Computed values

Within GGA-PBEsol, wurtzite cadmium(II) sulfide is found to have a conventional cell volume (Z = 2) of 99.35 Å³.

monoclinic Li4Sn5O12 (space group #15) was studied in r2SCAN+U, where its conventional cell volume (Z = 4) equals 1005 Å³.

C1b MnPtSb was studied in optB86b-vdW, where its conventional cell volume (12 atoms) equals 237.0 Å³.

ZrMnAuIn (space group P4mm) was studied in SevenNet-l3i5 (machine-learned potential) (remark: doubtful: it relaxed to a cell whose proportions differ from the given one's by over 8%), where its conventional cell volume equals 74.24 Å³ and its number of atoms in the cell equals 4.

Within GGA-PBE, CeB2C2 (space group P4/mbm) is found to have a conventional cell volume of 108.9 Å³ and a number of formula units Z of 2.

YSbBr6 (space group R3) was studied in HSE06+D3, where its conventional cell volume (hexagonal axes) equals 787.0 Å³ and its number of atoms in the cell equals 24.

Mg2NbIr2 (space group Cmmm) was studied in r²SCAN, where its conventional cell volume (10 atoms) equals 176.2 Å³.

hexagonal zirconium(II) oxide (space group #189) was studied in MS2, where its conventional cell volume (Z = 3) equals 76.81 Å³.

monoclinic Pb3(SeO3)2Cl2 (space group #15) was studied in r²SCAN, where its conventional cell volume equals 990.1 Å³ and its number of atoms in the cell equals 52.

Within r2SCAN+rVV10, W2MoVTe8 (space group P3m1) is found to have a conventional cell volume of 311.0 Å³ and a number of atoms in the cell of 12.

triclinic HfClF3 (space group #2) was studied in rev-vdW-DF2, where its conventional cell volume (Z = 2) equals 171.9 Å³ and its volume per atom equals 17.19 Å³.

Within r²SCAN, Sr3NBi (space group Pm-3m) is found to have a conventional cell volume of 143.1 Å³ and a number of formula units Z of 1.

Within MACE-MPA-0 (machine-learned potential), Ni4TiSiO8 (space group F-43m) is found to have a conventional cell volume of 567.0 Å³, a number of formula units Z of 4 and a volume per atom of 10.13 Å³.

Nb4AsP3 (space group Cm) was studied in HSE, where its conventional cell volume equals 256.6 Å³ and its number of atoms in the cell equals 16.

zinc telluride was studied in GGA-PBEsol, where its conventional cell volume equals 223.1 Å³ and its number of formula units Z equals 4.

Within HSE, Mg3MnO4 (space group Cmmm) is found to have a conventional cell volume of 155.3 Å³ and a number of formula units Z of 2.